DFT (r2SCAN) run on AlCuO6Te [P4_2nm] finished: energy above the ground-state hull = 21 meV per atom, atomisation energy per atom = 4.55 eV per atom, ρ_calc = 5.83 g/cm³, heat of formation with spin-orbit effects included = -1.560 eV per atom